At the DFT-r2SCAN level, ordered CaIn₀.₇₅Al₀.₂₅ (P4/mmm, #123) shows a bulk modulus B of 38 GPa.
At the DFT-r2SCAN level, Pd₂Ni₇La₃ (R3̄m, #166) shows a N(EF) of 0.73 per eV per atom.
At the rev-vdW-DF2 level, BaSrSbCl (R3m) shows a lowest Γ-point phonon frequency excluding acoustic modes (imaginary reported as negative) of 78.19 cm^-1.
According to HSE06 with spin–orbit coupling, the GaSb₀.₅As₀.₅/CdS heterojunction (substrate: InP(110)) has a valence-band offset (GaSb0.5As0.5 minus CdS) of 1.798 eV, a calculated band gap of GaSb0.5As0.5 of 0.726 eV and a calculated band gap of CdS of 2.087 eV.
At the DFT-r2SCAN level, YCoRu (Imma) shows a ΔEf of -0.23 eV/atom.
According to DFT-r2SCAN, ZrPd2Zn3 (P4mm) has a reflectance trough wavelength of 400 nm and a reflectivity at the dip of 39 %.
At the DFT-r2SCAN level, Pt₃Mg₂O₈ (R3̄m, #166) shows an a-axis lattice thermal conductivity at 300 K (r2SCAN, phonon BTE) of 25.97 W m⁻¹ K⁻¹, a r2SCAN lattice thermal conductivity κL in the b direction at 300 K from the phonon Boltzmann equation of 25.97 W m⁻¹ K⁻¹, a lattice thermal conductivity along [001] at 300 K obtained by solving the BTE with r2SCAN force constants of 11.73 W m⁻¹ K⁻¹, a mean free path above which phonons carry half of the heat at 300 K (Boltzmann transport, r²SCAN) of 78.3 nm, an average lattice thermal conductivity κL at 300 K without isotope scattering (Boltzmann transport equation, r2SCAN) of 21.38 W m⁻¹ K⁻¹ and a fractional four-phonon contribution to the inverse lifetime of heat-carrying phonons at 300 K from Boltzmann transport theory at the r2SCAN level of 7.3 %.
At the r2SCAN+rVV10 level, HfTeSe₄ (C2/m, #12) shows an elastic stiffness C11 of 38.6 GPa, an elastic stiffness C12 of 9.1 GPa, an elastic stiffness C13 of 27.3 GPa, an elastic stiffness C22 of 109 GPa, an elastic stiffness C23 of 24.3 GPa and an elastic stiffness C33 of 74.7 GPa.
At the DFT-HSE06 level, the Ga_S defect in GaLu₅S₉ (P1̄, #2) (2i site at (0.35, 0.68, 0.28)) shows an ε(3+/2+) − Ev of 1.07 eV, an Ec − ε(3+/2+) of 1.68 eV, an ε(2+/+) − Ev of 1.34 eV and an Ec − ε(2+/+) of 1.42 eV.
According to DFT-r2SCAN, a neutral Ni vacancy (next to 5 Ni and 7 Pt) in Pt7Ni5 (P2/m) (24-atom cell) has an average outward breathing displacement of the defect's nearest neighbours of -0.019 angstrom and a maximum change in position of a host atom of 0.081 angstrom.
At the DFT-r2SCAN level, Au₄CuBa₇ (Cm, #8) shows a copper electric field gradient (Vzz) of -1.78 ×10²¹ V/m², a η of the EFG at Cu of 0.15, an unsigned quadrupole coupling constant (QCC) of Cu of 9.49 MHz and a highest nuclear quadrupole resonance frequency of copper of 4.76 MHz.
At the r2SCAN with HSE06 band edges level, Sr vacancy in SrTiSiO5 (C2/c) (remark: further charges may be stable) shows an ε(2+/-) − Ev of 1.06 eV, an Ec − ε(2+/-) of 3.46 eV, an ε(-/2-) − Ev of 1.18 eV and an Ec − ε(-/2-) of 3.35 eV.
According to DFT-r2SCAN, Ir₂RhNi (C2/m, #12) has a magnitude of the spin contribution to the nickel magnetic moment in the presence of SOC of 0.80 μ_B, a magnitude of the spin contribution to the rhodium magnetic moment in the presence of SOC of 0.24 μ_B and a total spin mag. moment incl. SO coupling of 1.25 μB per formula unit.
According to DFT-r2SCAN, FeMn₂Si (Pmmm, #47) has a ρ_calc of 6.63 g/cm^3.
According to HISS, ordered Si₀.₅Ge₀.₅Cl₂ (Pmn2₁, #31) (+2% (100) biaxial strain) has a calculated Eg (direct) of 3.299 eV.
At the DFT-r2SCAN level, IrTa (P2₁/m, #11) shows a shortest Ta–Ir bond length of 2.61 angstrom.
At the r2SCAN+rVV10 level, SnGe₂S₆ (C2/c, #15) shows an energy above hull (E_hull) of 66 meV atom⁻¹, an energy of cohesion of 3.71 eV/atom, a ρ_calc of 3.46 g/cm^3 and a formation energy with SOC of -0.372 eV/atom.
At the DFT-HSE06 level, In migration by the interstitial mechanism in BeO (P63mc) (wurtzite, charge +3) (remark: In r2SCAN a form with the displaced host atom further from the guest, or the host further rearranged, lies up to 0.2 eV below the lowest compact form) shows an E_mig within the (0 0 1) plane of 2.39 eV.
According to DFT-PBEsol, NbW4Mo (P3m1) has a mean atomic volume of 15.9 A^3/atom.
According to DFT-r2SCAN, anti-bixbyite Mg₃N₂ has a magnesium electric field gradient (Vzz) of -1.90 ×10²¹ V/m², a η of the EFG at Mg of 0.43, an unsigned quadrupole coupling constant (QCC) of Mg of 9.16 MHz and a highest nuclear quadrupole resonance frequency of magnesium of 2.66 MHz.
According to DFT-r2SCAN, PtAgO₃ (Fd3̄m, #227) has a magnitude of the spin contribution to the silver magnetic moment in the presence of SOC of 0.16 μ_B, a magnitude of the spin contribution to the platinum magnetic moment in the presence of SOC of 0.19 μ_B, a magnitude of the spin contribution to the oxygen magnetic moment in the presence of SOC of 0.17 μ_B and a total spin mag. moment incl. SO coupling of 0.93 μB per formula unit.
According to DD-RSH-CAM, defect chalcopyrite CdAl2Te4 (I-4) has a calculated bandgap of 2.70 eV.
At the r2SCAN+rVV10 shifted to the HSE06 gap level, BiSr₂NaS₄ (Imma, #74) shows a calculated excess of the optical onset over the energy gap of 0.17 eV, a lowest photon energy with direct absorption coefficient α_dir ≥ 10 μm⁻¹ of 3.52 eV, an absorption coefficient at 589 nm from direct transitions of 0.00 per μm and a limiting efficiency of a 0.5-micrometre-thick solar cell based on the direct absorption spectrum of 6.8 %.
According to r2SCAN with spin–orbit coupling, electrons in Sr2Cu2ZnO2S2 (I4/mmm) has a S (600 K, doping 1e+18 cm⁻³) of -398 μV K⁻¹, a S (600 K, doping 1e+19 cm⁻³) of -209 μV K⁻¹ and a S (600 K, doping 1e+20 cm⁻³) of -70 μV K⁻¹.